Computed values

hexagonal Ga₅RhSc₃ [P-62m, no. 189] by DFT-r2SCAN -> shear modulus 69.0 GPa, Young's modulus 171 GPa, Poisson ratio 0.24, density 6.27 g/cm³, hydrostatic bulk modulus 108 GPa, universal anisotropy index 0.18
hexagonal CGaMnMo [P-6m2, no. 187] by DFT-r2SCAN -> resistivity times mean free path along worst axis 24.7 ×10⁻¹⁶ Ω m²
YTi2Ir2 [I4/mmm] by DFT-PBEsol -> lowest optical phonon at the zone centre (negative if imaginary) 99.17 cm⁻¹
Rb2MgPaSe4 [P2/m] by r2SCAN+rVV10 -> net magnetic moment 0.00 μB/atom
cubic Cu₃MoS₄ [P-43m, no. 215] by DFT-r2SCAN -> electrons per atom (filled shells, Cu 3d) 9.7, band centre from the Fermi level (filled shells, Cu 3d) -3.52 eV, electrons per atom (filled shells, Mo 4d) 5.2, band centre from the Fermi level (filled shells, Mo 4d) -4.79 eV, electrons per atom (filled shells, S 3p) 4.6, band centre from the Fermi level (filled shells, S 3p) -4.97 eV
orthorhombic LaNi₂Zn₁₀ [Fmmm, no. 69] by DFT-r2SCAN -> mean Bader basin volume (La) 21.1 Å³, mean Bader basin volume (Ni) 13.3 Å³, mean Bader basin volume (Zn) 14.8 Å³
SrZnIrO5 [C2/c] by DFT-HSE06 -> electronic permittivity 6.69, refractive index 2.59, birefringence 0.307, reflectance below the gap 0.196, electronic polarisability 16.3 Å³ per formula unit
orthorhombic Cs₃O₄P [Pnma, no. 62] by DFT-r2SCAN -> vibrational free energy (50 K) 58 meV/atom, vibrational free energy (100 K) 52 meV/atom, vibrational free energy (200 K) 31 meV/atom, vibrational free energy (298 K) 1 meV/atom, vibrational free energy (600 K) -128 meV/atom, vibrational free energy (1000 K) -353 meV/atom